Calculated properties

ThSi2-type BaGe2 [I41/amd]
functional: r2SCAN meta-GGA
unit cell volume (Z = 4): 338.8 Å³

Bi2ClF5 [Cm]
functional: vdW-DF-cx
unit cell volume: 252.5 Å³
number of atoms in the cell: 16

CmNi$_2$ [Fd$\bar{3}$m, No. 227]
functional: TM
volume of the unit cell: 352.2 Å³
number of atoms in the cell: 24

GaNi$_2$Pt [P4/mmm, No. 123]
functional: HSE06 hybrid DFT
cell volume V (Z = 1): 51.88 Å³
volume per atom: 12.97 Å³

Pb$_6$Pd$_2$Ni$_2$Ca [Amm2, No. 38]
functional: r2SCAN meta-GGA
unit cell volume: 499.6 Å³
number of atoms in the cell: 22

MgSc2Pd3 [P4/mmm]
functional: HSE06 hybrid DFT
conventional cell volume: 104.2 Å³
number of formula units Z: 1

PdSe2 [C2/c]
functional: r2SCAN meta-GGA
unit-cell volume (Z = 4): 252.1 Å³

Ga$_6$Ni$_6$Li [Immm, No. 71]
functional: r2SCAN meta-GGA
unit cell volume (Z = 2): 336.7 Å³